Calculated properties

Ac(OH)₂Cl (Pnma)
functional: r²SCAN shifted to the HSE06 gap
energy at which direct absorption first reaches 1 per micrometre: 6.49 eV
theoretical absorption edge offset above Eg: 0.07 eV
energy at which direct absorption first reaches 10 per micrometre: 7.56 eV
direct contribution to the absorption coefficient at 589 nm: 0.00 per μm
maximum theoretical PV efficiency for a 0.5-micrometer-thick absorber (direct absorption only): 0.0 %

BeCdGe₂Sb₄ (I4̄)
functional: DFT (PBEsol)
theoretical band gap: 0.00 eV

KAu(IO₃)₄ (C2), K_Au, in equilibrium with the phases into which the crystal would decompose
functional: r²SCAN with HSE06 band edges
energy of formation for net charge 0 with the electron chemical potential at the VBM: 2.61 eV
energy of formation for net charge -2 with the electron chemical potential at the VBM: 6.26 eV

Rb₂PbHgO₄ (C2)
functional: r2SCAN meta-GGA
average Bader volume per Rb atom: 24.8 Å³
average Bader volume per Pb atom: 19.3 Å³
average Bader volume per Hg atom: 22.6 Å³
average Bader volume per O atom: 16.6 Å³

ZnIn₄Ga₃ (C2/m)
functional: r2SCAN meta-GGA
Ga 4s electron count per atom (filled states): 1.2
DOS-weighted average of E − EF over occupied Ga 4s states: -5.97 eV
Ga 4p electron count per atom (filled states): 2.2
DOS-weighted average of E − EF over occupied Ga 4p states: -3.92 eV

Pd₃InSnBi (R3)
functional: r2SCAN meta-GGA
ρ_calc: 10.14 g/cm^3
average nearest-neighbor distance: 2.758 Å
cell length a: 6.347 Å
c: 10.72 Å
mean bond length between the Pd site and its 8 nearest neighbours: 2.851 Å

Si₂Te₂I (P1̄), sheet, 2 layers
functional: rVV10
surface ionization energy: 4.95 eV

NiFe₂Se₄ (C2/m)
functional: r2SCAN meta-GGA
Ni 3d electron count per atom (filled states): 8.6
DOS-weighted average of E − EF over occupied Ni 3d states: -2.51 eV
Fe 3d electron count per atom (filled states): 6.5
DOS-weighted average of E − EF over occupied Fe 3d states: -3.08 eV
Se 4p electron count per atom (filled states): 4.5
DOS-weighted average of E − EF over occupied Se 4p states: -3.65 eV

KBaGeO₃F (P6̄m2)
functional: r2SCAN meta-GGA
remark: doubtful
c: 4.866 Å
mean bond length between the Ba site and its 2 nearest neighbours: 2.433 Å

hexagonal Laves phase CaMg₂
functional: r2SCAN meta-GGA
Tc (μ* = 0.10): 0.00 K
Tc (μ* = 0.16): 0.00 K

Be₄TeO₇ (F4̄3m), holes
functional: r²SCAN with spin–orbit coupling
thermopower S with 1e+18 carriers/cm³ at 600 K: 816 μV/K
thermopower S with 1e+19 carriers/cm³ at 600 K: 618 μV/K
thermopower S with 1e+20 carriers/cm³ at 600 K: 420 μV/K
thermopower S with 1e+21 carriers/cm³ at 600 K: 225 μV/K

C₆Cl₈O₄ (P1̄)
functional: rVV10
remark: doubtful
hole eff. mass (directional harmonic avg.): 4.949 m_0

SiO₂ (silicon dioxide) (Ama2)
functional: HSE06 hybrid DFT
theoretical band gap: 7.56 eV
observed: SiO2 (quartz, P3121): band gap = 9.0 eV (approximate)

YFe₂O₄ (P1̄)
functional: r²SCAN+U
elastic tensor component C45: -2.9 GPa
elastic tensor component C46: 0.8 GPa
elastic tensor component C56: -6.3 GPa

Y4Si2O7S3 (I41/amd)
functional: HSE06 hybrid DFT
electronic part of the relative permittivity (εel): 4.56
RI: 2.14
double refraction: 0.002
reflectivity below the band gap: 0.131
electronic contribution to the polarizability: 30.1 Å³ per formula unit

HfZrCuAuSn₄ (Pmm2)
functional: r2SCAN meta-GGA
DOS within ~0.2 eV of EF: 0.457 states/eV per atom

BaPd5Si2 (Immm)
functional: r2SCAN meta-GGA
incompressibility: 95 GPa

ZnSnF₆ (zinc hexafluorostannate) (R3̄), -1.5% biaxial strain in the (0001) plane
functional: DD-RSH-CAM
theoretical minimum direct band gap: 10.72 eV

Ta₃W₂Ir (P4/mmm)
functional: r2SCAN meta-GGA
N_5d(EF) of Ta in states/(eV·Ta atom): 0.47
N_5d(EF) of W in states/(eV·W atom): 0.86
N_5d(EF) of Ir in states/(eV·Ir atom): 0.67

Ti₃CoNi₂Pt₆ (P4/mmm)
functional: r2SCAN meta-GGA
incompressibility: 238 GPa

CdSbP (C2)
functional: r²SCAN+rVV10 and r²SCAN
largest longitudinal component of the piezoelectric stress tensor in any direction: 0.24 C m⁻²
largest longitudinal piezoelectric charge coefficient: 2.1 pC/N
maximum shear piezoelectric charge constant: 6.8 pC/N
magnitude of dh: 5.2 pC/N
largest longitudinal piezoelectric voltage constant: 12.2 mV m/N
highest thickness coupling coefficient k_t²: 0.7 %

W3SSe5 (P3m1)
functional: DFT-LDA
DOS within ~0.2 eV of EF: 0.334 states/eV per atom

Ti₃Sn₂O₁₀ (Cmm2), holes
functional: HSE06 with spin–orbit coupling
thermopower S with 1e+18 carriers/cm³ at 900 K: 705 μV/K
thermopower S with 1e+19 carriers/cm³ at 900 K: 507 μV/K
thermopower S with 1e+20 carriers/cm³ at 900 K: 311 μV/K
thermopower S with 1e+21 carriers/cm³ at 900 K: 134 μV/K

KNa3Zr2Se6 (C2/m)
functional: r²SCAN+rVV10
zz component of the K electric-field-gradient tensor in its principal axis system: 0.97 ×10²¹ V/m²
EFG asymmetry parameter η at the K site: 0.03
K quadrupolar coupling constant CQ (absolute value): 1.41 MHz
max. NQR freq. (K): 0.704 MHz
zz component of the Zr electric-field-gradient tensor in its principal axis system: -1.26 ×10²¹ V/m²
EFG asymmetry parameter η at the Zr site: 0.13